## LiSr3TaO6 (R-3c)
r2SCAN meta-GGA results
zz component of the Li electric-field-gradient tensor in its principal axis system: -0.056 ×10²¹ V/m²
asymmetry parameter of the electric field gradient at Li: 0.00
magnitude of CQ(Li): 0.054 MHz
highest-frequency Li NQR line: 0.027 MHz
zz component of the Sr electric-field-gradient tensor in its principal axis system: -4.19 ×10²¹ V/m²
asymmetry parameter of the electric field gradient at Sr: 0.72

## amorphous Si70Al15Sr15 oxide
r2SCAN+rVV10 results
remark: a learned potential made the glass
cv (harmonic, 100 K): 0.257 J/(g K)
cv (harmonic, 150 K): 0.389 J/(g K)
cv (harmonic, 200 K): 0.498 J/(g K)
cv (harmonic, 250 K): 0.589 J/(g K)
cv (harmonic, 300 K): 0.664 J/(g K)
cv (harmonic, 400 K): 0.776 J/(g K)